With r2SCAN with HSE06 band edges, we obtain for nitrogen incorporated on the antimony sublattice (NSb) in half-Heusler DyPtSb (Δμ at the growth limit of lowest defect ΔH$_{f}$) a defect formation energy of the +1 charge state for E$_{F}$ at the valence band edge of 5.38 eV, a defect formation energy of the 0 charge state for E$_{F}$ at the valence band edge of 4.40 eV, a defect formation energy of the -1 charge state for E$_{F}$ at the valence band edge of 4.60 eV, a defect formation energy of the -2 charge state for E$_{F}$ at the valence band edge of 5.66 eV, a defect formation energy of the -3 charge state for E$_{F}$ at the valence band edge of 6.34 eV and a defect formation energy of the -4 charge state for E$_{F}$ at the valence band edge of 7.54 eV.
Calculations on carbon incorporated on the arsenic sublattice (CAs) in ordered KMgAs$_{0.5}$P$_{0.5}$ (space group P4mm, tetragonal) (Δμ at the growth limit of lowest defect ΔH$_{f}$) with r2SCAN+rVV10 with HSE06 band edges yield a defect formation energy of the +1 charge state for E$_{F}$ at the valence band edge of 2.11 eV, a defect formation energy of the 0 charge state for E$_{F}$ at the valence band edge of 2.34 eV and a defect formation energy of the -1 charge state for E$_{F}$ at the valence band edge of 3.52 eV.
With r2SCAN with HSE06 band edges, we obtain for interstitial aluminum (Al$_\text{i}$) in Al2 Ca3 P4 (space group C2/c, monoclinic) (Δμ at the growth limit of lowest defect ΔH$_{f}$) a defect formation energy of the +3 charge state for E$_{F}$ at the valence band edge of -0.65 eV, a defect formation energy of the +2 charge state for E$_{F}$ at the valence band edge of 0.36 eV, a defect formation energy of the +1 charge state for E$_{F}$ at the valence band edge of 1.66 eV, a defect formation energy of the 0 charge state for E$_{F}$ at the valence band edge of 3.19 eV and a defect formation energy of the -1 charge state for E$_{F}$ at the valence band edge of 4.99 eV.
With r2SCAN with HSE06 band edges, we obtain for V on Li's site in Li8N2Te (space group I41md) (site 8b at 0 0.15 0.18, in the growth that favours it most) a defect formation energy of the +1 charge state for E$_{F}$ at the valence band edge of 2.94 eV, a defect formation energy of the 0 charge state for E$_{F}$ at the valence band edge of 5.69 eV and a defect formation energy of the -1 charge state for E$_{F}$ at the valence band edge of 8.92 eV.
With r2SCAN with HSE06 band edges, we obtain for fluorine incorporated on the sulfur sublattice (FS) in Bi1 Cu3 S3 (space group P2$_{1}$2$_{1}$2$_{1}$, orthorhombic) (Wyckoff 4a (0.09, 0.81, 0.43), at the chemical potential limit that most favors the defect) a defect formation energy of the +1 charge state for E$_{F}$ at the valence band edge of 0.55 eV, a defect formation energy of the 0 charge state for E$_{F}$ at the valence band edge of 1.78 eV and a defect formation energy of the -1 charge state for E$_{F}$ at the valence band edge of 2.63 eV.
With r2SCAN with HSE06 band edges, we obtain for Mo on Mg's site in Mg2Mo3O8 (space group P63mc) (site 2b at 1/3 2/3 0.44, in the growth that favours it most) (remark: further charges may be stable) a defect formation energy of the +3 charge state for E$_{F}$ at the valence band edge of -2.88 eV, a defect formation energy of the +2 charge state for E$_{F}$ at the valence band edge of -2.46 eV and a defect formation energy of the +1 charge state for E$_{F}$ at the valence band edge of -1.49 eV.
Calculations on In vacancy in CuInSeS (space group Cc) (in the growth that favours it most) with r2SCAN with HSE06 band edges (remark: further charges may be stable) yield a defect formation energy of the +1 charge state for E$_{F}$ at the valence band edge of 2.24 eV, a defect formation energy of the -1 charge state for E$_{F}$ at the valence band edge of 2.75 eV, a defect formation energy of the -2 charge state for E$_{F}$ at the valence band edge of 3.41 eV and a defect formation energy of the -3 charge state for E$_{F}$ at the valence band edge of 4.05 eV.
With r2SCAN+rVV10 with HSE06 band edges, we obtain for N on O's site in WOF4 (space group I4) (in the growth that favours it most) (remark: further charges may be stable) a defect formation energy of the +3 charge state for E$_{F}$ at the valence band edge of -3.02 eV, a defect formation energy of the +2 charge state for E$_{F}$ at the valence band edge of -1.20 eV, a defect formation energy of the +1 charge state for E$_{F}$ at the valence band edge of 0.48 eV, a defect formation energy of the 0 charge state for E$_{F}$ at the valence band edge of 2.42 eV and a defect formation energy of the -1 charge state for E$_{F}$ at the valence band edge of 6.15 eV.
Calculations on chlorine incorporated on the oxygen sublattice (ClO) in Al1 O3 Si1 (space group P$\bar{3}$1m, trigonal) (Δμ at the growth limit of lowest defect ΔH$_{f}$) with r2SCAN with HSE06 band edges yield a defect formation energy of the +1 charge state for E$_{F}$ at the valence band edge of -0.92 eV, a defect formation energy of the 0 charge state for E$_{F}$ at the valence band edge of 3.52 eV and a defect formation energy of the -1 charge state for E$_{F}$ at the valence band edge of 8.52 eV.
Calculations on Mg on Li's site in Li2Pt(IO3)6 (space group P3) (site 1a at 0 0 0, in equilibrium with the phases into which the crystal would decompose) with r2SCAN with HSE06 band edges yield a defect formation energy of the +1 charge state for E$_{F}$ at the valence band edge of -1.43 eV, a defect formation energy of the 0 charge state for E$_{F}$ at the valence band edge of 0.88 eV and a defect formation energy of the -1 charge state for E$_{F}$ at the valence band edge of 3.74 eV.
With r2SCAN with HSE06 band edges, we obtain for a fluorine-site vacancy (VF) in Ag1 Ba1 F1 Se1 (space group P4/nmm, tetragonal) (Δμ at the growth limit of lowest defect ΔH$_{f}$) a defect formation energy of the +1 charge state for E$_{F}$ at the valence band edge of 0.16 eV, a defect formation energy of the 0 charge state for E$_{F}$ at the valence band edge of 2.20 eV and a defect formation energy of the -1 charge state for E$_{F}$ at the valence band edge of 4.65 eV.
Calculations on oxygen incorporated on the chlorine sublattice (OCl) in Cl2 I2 Ta1 (space group Immm, orthorhombic) (reservoirs: phases into which the host would decompose) with r2SCAN+rVV10 with HSE06 band edges yield a defect formation energy of the +1 charge state for E$_{F}$ at the valence band edge of 1.34 eV, a defect formation energy of the 0 charge state for E$_{F}$ at the valence band edge of 1.87 eV and a defect formation energy of the -1 charge state for E$_{F}$ at the valence band edge of 3.05 eV.
Calculations on the hydrogen interstitial (H$_\text{i}$) in K2 O12 P4 Sr1 (space group I$\bar{4}$, tetragonal) (Δμ at the growth limit of lowest defect ΔH$_{f}$) with r2SCAN with HSE06 band edges yield a defect formation energy of the +1 charge state for E$_{F}$ at the valence band edge of -2.41 eV and a defect formation energy of the -1 charge state for E$_{F}$ at the valence band edge of 6.22 eV.
Calculations on a sulfur antisite on the mercury site (SHg) in Cd2 Hg1 S3 (space group Cc, monoclinic) (Δμ at the growth limit of lowest defect ΔH$_{f}$) with r2SCAN+rVV10 with HSE06 band edges (remark: further charges may be stable) yield a defect formation energy of the +2 charge state for E$_{F}$ at the valence band edge of 1.08 eV, a defect formation energy of the +1 charge state for E$_{F}$ at the valence band edge of 1.25 eV and a defect formation energy of the 0 charge state for E$_{F}$ at the valence band edge of 2.03 eV.
With r2SCAN with HSE06 band edges, we obtain for a cadmium-site vacancy (VCd) in Cd1 K2 O2 (space group Pbcn, orthorhombic) (Δμ at the growth limit of lowest defect ΔH$_{f}$) a defect formation energy of the +1 charge state for E$_{F}$ at the valence band edge of 1.45 eV, a defect formation energy of the 0 charge state for E$_{F}$ at the valence band edge of 2.31 eV, a defect formation energy of the -1 charge state for E$_{F}$ at the valence band edge of 3.20 eV and a defect formation energy of the -2 charge state for E$_{F}$ at the valence band edge of 5.05 eV.
Calculations on interstitial aluminum (Al$_\text{i}$) in Al1 In1 O3 (space group P6$_{3}$/mmc, hexagonal) (Δμ at the growth limit of lowest defect ΔH$_{f}$) with r2SCAN with HSE06 band edges (remark: further charges may be stable) yield a defect formation energy of the +3 charge state for E$_{F}$ at the valence band edge of -2.87 eV, a defect formation energy of the +2 charge state for E$_{F}$ at the valence band edge of -0.20 eV, a defect formation energy of the +1 charge state for E$_{F}$ at the valence band edge of 2.84 eV and a defect formation energy of the 0 charge state for E$_{F}$ at the valence band edge of 6.86 eV.
With r2SCAN with HSE06 band edges, we obtain for a lithium-site vacancy (VLi) in hexagonal Li$_{3}$P (Wyckoff position 4f (1/3, 2/3, 0.58), most favorable growth conditions for the defect) a defect formation energy of the 0 charge state for E$_{F}$ at the valence band edge of 1.20 eV and a defect formation energy of the -1 charge state for E$_{F}$ at the valence band edge of 1.33 eV.
Calculations on aluminum incorporated on the titanium sublattice (AlTi) in LiNbO3-type MgTiO$_{3}$ (space group R3c, rhombohedral) (Δμ at the growth limit of lowest defect ΔH$_{f}$) with r2SCAN with HSE06 band edges (remark: further charges may be stable) yield a defect formation energy of the 0 charge state for E$_{F}$ at the valence band edge of 1.91 eV and a defect formation energy of the -1 charge state for E$_{F}$ at the valence band edge of 3.23 eV.
With r2SCAN with HSE06 band edges, we obtain for Mn on Sn's site in Cu2HgSnS4 (space group I-42m) (in the growth that favours it most) (remark: further charges may be stable) a defect formation energy of the -2 charge state for E$_{F}$ at the valence band edge of 2.16 eV.
With r2SCAN with HSE06 band edges, we obtain for fluorine incorporated on the oxygen sublattice (FO) in Au1 O3 Sb1 (space group C2/m, monoclinic) (4i site, fractional coordinates 0.45, 0, 0.68, in equilibrium with the competing phases the host would decompose into) (remark: further charges may be stable; The perfect crystal gains by a distortion that a defect or a carrier set off in another calculation, so it is probably unstable at 0 K, and these numbers are for the undistorted form) a defect formation energy of the +1 charge state for E$_{F}$ at the valence band edge of 1.06 eV.
With r2SCAN with HSE06 band edges, we obtain for N on Sn's site in half-Heusler HfNiSn (space group F-43m) (in the growth that favours it most) (remark: further charges may be stable) a defect formation energy of the +1 charge state for E$_{F}$ at the valence band edge of 5.69 eV, a defect formation energy of the 0 charge state for E$_{F}$ at the valence band edge of 5.73 eV, a defect formation energy of the -1 charge state for E$_{F}$ at the valence band edge of 5.94 eV and a defect formation energy of the -3 charge state for E$_{F}$ at the valence band edge of 7.11 eV.
Calculations on indium incorporated on the cadmium sublattice (InCd) in ordered Mg$_{0.2}$Cd$_{0.8}$S (space group R3m, rhombohedral) (Wyckoff 3a (0, 0, 0.8), at the chemical potential limit that most favors the defect) with r2SCAN+rVV10 with HSE06 band edges yield a defect formation energy of the +1 charge state for E$_{F}$ at the valence band edge of -1.68 eV and a defect formation energy of the 0 charge state for E$_{F}$ at the valence band edge of 0.67 eV.
Calculations on bromine incorporated on the tellurium sublattice (BrTe) in In1 Si1 Te3 (space group C2/m, monoclinic) (Wyckoff position 8j (0.24, 0.17, 0.74), chemical potential limit giving the lowest defect formation energy) with r2SCAN+rVV10 with HSE06 band edges (remark: further charges may be stable) yield a defect formation energy of the +1 charge state for E$_{F}$ at the valence band edge of -0.35 eV and a defect formation energy of the 0 charge state for E$_{F}$ at the valence band edge of 0.71 eV.
Calculations on N on P's site in pyrite-type PtP2 (space group Pa-3) (in the growth that favours it most) with r2SCAN with HSE06 band edges yield a defect formation energy of the 0 charge state for E$_{F}$ at the valence band edge of 2.41 eV.
Calculations on chlorine incorporated on the oxygen sublattice (ClO) in Ge1 O4 Sr2 (space group P2$_{1}$/c, monoclinic) (lattice site 4e (0.14, 0.17, 0.14), growth environment where the defect forms most readily) with r2SCAN with HSE06 band edges yield a defect formation energy of the +1 charge state for E$_{F}$ at the valence band edge of -1.51 eV and a defect formation energy of the -1 charge state for E$_{F}$ at the valence band edge of 7.20 eV.
Calculations on a strontium-site vacancy (VSr) in Ba2 O6 Sr1 Te1 (space group R$\bar{3}$, rhombohedral) (Δμ at the growth limit of lowest defect ΔH$_{f}$) with r2SCAN with HSE06 band edges yield a defect formation energy of the +2 charge state for E$_{F}$ at the valence band edge of 0.28 eV, a defect formation energy of the +1 charge state for E$_{F}$ at the valence band edge of 1.54 eV, a defect formation energy of the 0 charge state for E$_{F}$ at the valence band edge of 3.39 eV, a defect formation energy of the -1 charge state for E$_{F}$ at the valence band edge of 3.71 eV and a defect formation energy of the -2 charge state for E$_{F}$ at the valence band edge of 5.05 eV.
With r2SCAN with HSE06 band edges, we obtain for aluminum incorporated on the zinc sublattice (AlZn) in ordered ZnSe$_{0.25}$S$_{0.75}$ (space group P$\bar{4}$3m, cubic) (Δμ at the growth limit of lowest defect ΔH$_{f}$) a defect formation energy of the +1 charge state for E$_{F}$ at the valence band edge of -1.80 eV, a defect formation energy of the 0 charge state for E$_{F}$ at the valence band edge of 1.20 eV and a defect formation energy of the -1 charge state for E$_{F}$ at the valence band edge of 4.52 eV.
Calculations on a selenium-site vacancy (VSe) in Cu2 Hg1 S3 Se1 Sn1 (space group Cm, monoclinic) (Δμ at the growth limit of lowest defect ΔH$_{f}$) with r2SCAN with HSE06 band edges yield a defect formation energy of the 0 charge state for E$_{F}$ at the valence band edge of 0.75 eV, a defect formation energy of the -1 charge state for E$_{F}$ at the valence band edge of 2.29 eV and a defect formation energy of the -2 charge state for E$_{F}$ at the valence band edge of 2.55 eV.
Calculations on lead incorporated on the bismuth sublattice (PbBi) in Bi1 Cr4 O14 Rb1 (space group P2$_{1}$/c, monoclinic) (reservoirs: phases into which the host would decompose) with r2SCAN with HSE06 band edges yield a defect formation energy of the +1 charge state for E$_{F}$ at the valence band edge of -0.13 eV, a defect formation energy of the 0 charge state for E$_{F}$ at the valence band edge of 1.31 eV and a defect formation energy of the -1 charge state for E$_{F}$ at the valence band edge of 2.50 eV.
With r2SCAN with HSE06 band edges, we obtain for lithium incorporated on the magnesium sublattice (LiMg) in olivine-type Mg$_{2}$GeS$_{4}$ (Wyckoff 4c, x = 0.23, y = 0.25, z = 0.5, in the chemical potential limit that most favors the defect) (remark: further charges may be stable) a defect formation energy of the +1 charge state for E$_{F}$ at the valence band edge of 0.47 eV and a defect formation energy of the -1 charge state for E$_{F}$ at the valence band edge of 1.90 eV.
With r2SCAN+rVV10 with HSE06 band edges, we obtain for Sb vacancy in KCdSb (space group P4/nmm) (in the growth that favours it most) (remark: further charges may be stable) a defect formation energy of the +3 charge state for E$_{F}$ at the valence band edge of 1.77 eV, a defect formation energy of the +2 charge state for E$_{F}$ at the valence band edge of 1.42 eV, a defect formation energy of the +1 charge state for E$_{F}$ at the valence band edge of 0.97 eV and a defect formation energy of the 0 charge state for E$_{F}$ at the valence band edge of 1.33 eV.
With r2SCAN+rVV10 with HSE06 band edges, we obtain for Se vacancy in KAgHfTe2Se (space group P21/m) (in the growth that favours it most) a defect formation energy of the +2 charge state for E$_{F}$ at the valence band edge of 1.74 eV.